Computed values

[r²SCAN] Zr₂CrPt₉ [P4/mmm]: distance to the convex hull = 8 meV atom⁻¹, cohesive energy Ec = 6.35 eV/atom, electronic density of states at the Fermi level N(EF) = 0.68 per eV per atom, band value of the electronic specific heat coefficient = 19.1 mJ/(mol K²), theoretical density = 17.39 g cm⁻³, formation energy with SOC = -0.822 eV/atom
[r²SCAN] TiGe [Pnma]: distance to the convex hull = 35 meV atom⁻¹, cohesive energy Ec = 4.91 eV/atom, electronic density of states at the Fermi level N(EF) = 0.22 per eV per atom, band value of the electronic specific heat coefficient = 1.02 mJ/(mol K²), theoretical density = 6.28 g cm⁻³ [measured: TiGe (orthorhombic, Pmm2): density 5.86 g/cm³]
[PET-OMAD-S (machine-learned potential)] wurtzite BeO [P63mc]: αV/3 (300 K) = 4.907 ×10⁻⁶ K⁻¹, Grüneisen parameter at room temperature = 0.970, heat capacity at room temperature under constant pressure = 26.50 J/(mol K), absolute entropy at 298.15 K = 14.848 J/(mol K) [measured: linear thermal expansion coefficient 7.5 10⁻⁶/K (100% pure), Grüneisen parameter 1.27, heat capacity 6.11 cal/(mol K) (α, 298 K), standard entropy 3.37 cal/(mol K) (bromellite, 298 K)]
[r2SCAN+U, harmonic, at constant volume] TiSnO₄ [Pmma]: harmonic isochoric heat capacity at 298 K from r2SCAN with a Hubbard U correction = 111.0 J/(mol K)
[PBEsol+DMFT] RhCo₂Ni₂Al₅ [P4/mmm]: electronic specific-heat coefficient γ = 13.81 mJ/(mol K²)
[r²SCAN] Ta₅Nb₂Co₆ [R-3m]: distance to the convex hull = 40 meV atom⁻¹, cohesive energy Ec = 6.37 eV/atom, electronic density of states at the Fermi level N(EF) = 0.89 per eV per atom, band value of the electronic specific heat coefficient = 27.2 mJ/(mol K²), theoretical density = 12.94 g cm⁻³, formation energy with SOC = -0.147 eV/atom
[r²SCAN] Ba₃In₂Si₃ [Cmcm]: distance to the convex hull = 128 meV atom⁻¹, cohesive energy Ec = 3.54 eV/atom, electronic density of states at the Fermi level N(EF) = 0.21 per eV per atom, band value of the electronic specific heat coefficient = 3.92 mJ/(mol K²), theoretical density = 4.98 g cm⁻³
[PBEsol+DMFT] Ta₂FeSi₂ [P4/mbm], at 4 GPa: electronic specific-heat coefficient γ = 2.215 mJ/(mol K²)
[r²SCAN] LaFe₃Si₂ [P6₃/mmc]: distance to the convex hull = 0.0 meV atom⁻¹, cohesive energy Ec = 5.00 eV/atom, electronic density of states at the Fermi level N(EF) = 0.51 per eV per atom, band value of the electronic specific heat coefficient = 7.14 mJ/(mol K²), theoretical density = 6.14 g cm⁻³
[r2SCAN+rVV10] Sn₂Te₃ [Pnma]: distance to the convex hull = 42 meV atom⁻¹, cohesive energy Ec = 3.08 eV/atom, electronic density of states at the Fermi level N(EF) = 0.10 per eV per atom, band value of the electronic specific heat coefficient = 1.20 mJ/(mol K²), theoretical density = 6.15 g cm⁻³, formation energy with SOC = -0.187 eV/atom
[r²SCAN] Sr₂Pb₃ [P4/mbm]: distance to the convex hull = 11 meV atom⁻¹, cohesive energy Ec = 3.01 eV/atom, electronic density of states at the Fermi level N(EF) = 0.50 per eV per atom, band value of the electronic specific heat coefficient = 5.90 mJ/(mol K²), theoretical density = 7.58 g cm⁻³, formation energy with SOC = -0.651 eV/atom
[r2SCAN+rVV10] Hf₂Zr₃P₂Te₄ [R-3m]: distance to the convex hull = 19 meV atom⁻¹, cohesive energy Ec = 5.63 eV/atom, electronic density of states at the Fermi level N(EF) = 0.25 per eV per atom, band value of the electronic specific heat coefficient = 6.6 mJ/(mol K²), theoretical density = 7.79 g cm⁻³, formation energy with SOC = -1.223 eV/atom
[r²SCAN] HfCuGa₂ [Cmcm]: distance to the convex hull = 48 meV atom⁻¹, cohesive energy Ec = 4.34 eV/atom, electronic density of states at the Fermi level N(EF) = 0.43 per eV per atom, band value of the electronic specific heat coefficient = 4.04 mJ/(mol K²), theoretical density = 10.12 g cm⁻³, formation energy with SOC = -0.357 eV/atom
[PBEsol+DMFT] PdRh₂Al₃ [P-3m1]: electronic specific-heat coefficient γ = 8.454 mJ/(mol K²)
[r²SCAN] CaBi₂PdO₆ [R3]: heat capacity Cv at 50 K = 46 J/(mol K), heat capacity Cv at 100 K = 98 J/(mol K), heat capacity Cv at 200 K = 170 J/(mol K), heat capacity Cv at 298 K = 204 J/(mol K), heat capacity Cv at 600 K = 236 J/(mol K), heat capacity Cv at 1000 K = 244 J/(mol K)
[PBEsol+DMFT] Hf₂Nb₂Ga [I4/mmm]: electronic specific-heat coefficient γ = 11.760 mJ/(mol K²)
[PBEsol+DMFT] (110)-oriented VAgAl₂ surface [P4/mmm], film thickness 3.9 Å: electronic specific-heat coefficient γ = 7.608 mJ/(mol K²)
[r²SCAN] PtCu₇ [Fm-3m]: heat capacity Cv at 50 K = 52.8 J/(mol K), heat capacity Cv at 100 K = 128.0 J/(mol K), heat capacity Cv at 200 K = 176.8 J/(mol K), heat capacity Cv at 298 K = 188.8 J/(mol K), heat capacity Cv at 600 K = 196.8 J/(mol K), heat capacity Cv at 1000 K = 198.4 J/(mol K)
[r²SCAN] Sr2ZnRhO6 [P21/c]: heat capacity Cv at 50 K = 41 J/(mol K), heat capacity Cv at 100 K = 102 J/(mol K), heat capacity Cv at 200 K = 173 J/(mol K), heat capacity Cv at 298 K = 206 J/(mol K), heat capacity Cv at 600 K = 237 J/(mol K), heat capacity Cv at 1000 K = 245 J/(mol K)
[r2SCAN+rVV10] amorphous La69Hf18Si13 oxide (remark: a learned potential made the glass): vibrational entropy at 300 K = 2.85 k_B per atom, zero-point energy = 59.8 meV atom⁻¹
[r²SCAN] Be₂Ge₂As₃P [C2]: S_vib at 50 K = 14.4 J/(mol K), S_vib at 100 K = 53.6 J/(mol K), S_vib at 200 K = 131.2 J/(mol K), S_vib at 298 K = 193.6 J/(mol K), S_vib at 600 K = 319.2 J/(mol K), S_vib at 1000 K = 418.4 J/(mol K)
[r²SCAN] SrIn₂O₄ [Fd-3m]: S_vib at 50 K = 12.6 J/(mol K), S_vib at 100 K = 44.1 J/(mol K), S_vib at 200 K = 107.8 J/(mol K), S_vib at 298 K = 161.0 J/(mol K), S_vib at 600 K = 270.2 J/(mol K), S_vib at 1000 K = 357.0 J/(mol K)
[r²SCAN] YSc2Cu2 [P4/mbm]: distance to the convex hull = 103 meV atom⁻¹, cohesive energy Ec = 4.11 eV/atom, electronic density of states at the Fermi level N(EF) = 1.39 per eV per atom, band value of the electronic specific heat coefficient = 16.35 mJ/(mol K²), theoretical density = 5.00 g cm⁻³
[PBEsol+DMFT] TaNiCu₄ [F-43m], at the lattice parameters of TaPtCu₄: electronic specific-heat coefficient γ = 12.372 mJ/(mol K²)
[r²SCAN] Ca2Ni3ZnGe4 [P-4m2]: distance to the convex hull = 21 meV atom⁻¹, cohesive energy Ec = 4.01 eV/atom, electronic density of states at the Fermi level N(EF) = 0.43 per eV per atom, band value of the electronic specific heat coefficient = 10.2 mJ/(mol K²), theoretical density = 6.11 g cm⁻³
[r²SCAN] CaLaCo [P-3m1]: distance to the convex hull = 20 meV atom⁻¹, cohesive energy Ec = 3.61 eV/atom, electronic density of states at the Fermi level N(EF) = 0.65 per eV per atom, band value of the electronic specific heat coefficient = 4.62 mJ/(mol K²), theoretical density = 4.08 g cm⁻³
[r²SCAN] CaPt₃P [P4/nmm]: distance to the convex hull = 0.0 meV atom⁻¹, cohesive energy Ec = 5.47 eV/atom, electronic density of states at the Fermi level N(EF) = 0.46 per eV per atom, band value of the electronic specific heat coefficient = 5.35 mJ/(mol K²), theoretical density = 12.38 g cm⁻³, formation energy with SOC = -0.928 eV/atom
[PBEsol+DMFT] TaMo2Si6 [C222]: electronic specific-heat coefficient γ = 6.093 mJ/(mol K²)
[r2SCAN+rVV10] Sr₈NiPd₂ [C2/m]: distance to the convex hull = 105 meV atom⁻¹, cohesive energy Ec = 2.82 eV/atom, electronic density of states at the Fermi level N(EF) = 0.58 per eV per atom, band value of the electronic specific heat coefficient = 15.1 mJ/(mol K²), theoretical density = 3.58 g cm⁻³
[r²SCAN] YRh₄Bi [F-43m]: distance to the convex hull = 76 meV atom⁻¹, cohesive energy Ec = 5.08 eV/atom, electronic density of states at the Fermi level N(EF) = 0.48 per eV per atom, band value of the electronic specific heat coefficient = 6.84 mJ/(mol K²), theoretical density = 11.18 g cm⁻³, formation energy with SOC = -0.347 eV/atom
[self-consistent phonons (a learned potential corrected by r2SCAN, on DFT's structure as the potential relaxed it when warm)] Ba2TaO4 [I4/mmm], temperature: 300: vibrational entropy at room temperature from SCPH with an r2SCAN-corrected machine-learning potential = 185.5 J/(mol K), dynamical stabilization temperature (SCPH, r2SCAN-corrected potential) = 0.0 K, lattice anharmonicity σ at room temperature (SCPH with an r²SCAN-corrected force field, zero-point effects omitted) = 0.21
[r2SCAN+rVV10] Sr₅Au₂N₂ [C2/m]: distance to the convex hull = 81 meV atom⁻¹, cohesive energy Ec = 3.67 eV/atom, electronic density of states at the Fermi level N(EF) = 0.30 per eV per atom, band value of the electronic specific heat coefficient = 6.48 mJ/(mol K²), theoretical density = 5.47 g cm⁻³, formation energy with SOC = -0.664 eV/atom